{"compound": "Ca₃Ti₂O₇", "space_group": "Cmc2₁", "system": "(100) slab, outermost layer O, subsurface Ca, from the bulk band edges", "method": "hybrid DFT (HSE06)", "surface EA [eV]": 1.2}
{"compound": "ordered Mg₀.₇₅Zn₀.₂₅Te", "space_group": "P4̄3m", "method": "G0W0 with spin-orbit coupling", "calculated band gap [eV]": 3.2}
{"compound": "La4In", "space_group": "P21/c", "method": "DFT (r2SCAN)", "formation enthalpy [eV per atom]": -0.3}
{"compound": "Sc₂Se₂S", "space_group": "Fddd", "system": "temperature: 600, bands: hse06, carriers: electrons, doping: 19", "method": "phonons at Γ and the response to a field (r²SCAN)", "low-frequency dielectric constant used as input to AMSET": 20.9, "polar phonon effective energy ħω_eff [meV]": 38}
{"compound": "NaInSe₂(101̄4) (R3̄m)/InP(110) (F4̄3m)", "method": "r²SCAN+rVV10", "work of separation per unit area [J m-2]": 0.618, "smallest cross-interface atomic separation [Å]": 2.61, "interface dipole [eV]": -0.976}
{"compound": "Tm₄RhIn", "space_group": "F4̄3m", "method": "DFT (r2SCAN)", "optical absorption per unit volume of a small spherical particle in water between 400 and 700 nm [μm²/μm³]": 15, "optical absorption per unit volume of a small spherical particle in water between 700 and 1350 nm [μm²/μm³]": 5.2}
{"compound": "TaMoNiAl₉", "space_group": "R3", "system": "at 20 GPa", "method": "DFT-PBEsol", "N(E) within ~0.4 eV of EF [states/eV per atom]": 0.417}
{"compound": "TlRuH2F8", "space_group": "C2/m", "method": "r²SCAN+rVV10", "Ru spin moment magnitude (with SOC) [μ_B]": 1.60}